DFT results

[r2SCAN] cubic Co2VGa (space group Fm-3m): bulk modulus K = 212 GPa
[r2SCAN] AgVWO6 (space group P-1): bulk modulus K = 79 GPa
[r2SCAN] chalcopyrite BeSnP2: bulk modulus K = 79 GPa
[r2SCAN] tetragonal ReRu2Ir5 (space group P4/mmm): bulk modulus K = 373 GPa
[r2SCAN] orthorhombic Sr2PtAu3 (space group Pmm2): bulk modulus K = 63 GPa
[PBEsol] tetragonal BaPt2Zn2 (space group I4/mmm): bulk modulus K = 94 GPa
[PBEsol] monoclinic Au3CuIn (space group P21/c): bulk modulus K = 135 GPa
[r2SCAN] cubic SrNiO3: bulk modulus K = 158 GPa
[r2SCAN] hexagonal V4CuGaC2 (space group P-6m2): bulk modulus K = 191 GPa
[PET-OMat-S (machine-learned potential)] tetragonal Gd4Fe3ReSi4 (space group I-42m): bulk modulus K = 63 GPa
[r2SCAN] rhombohedral Pd2Sn4Sb (space group R-3m): bulk modulus K = 78 GPa
[r2SCAN] triclinic Gd4Ti3O12 (space group P-1): bulk modulus K = 182 GPa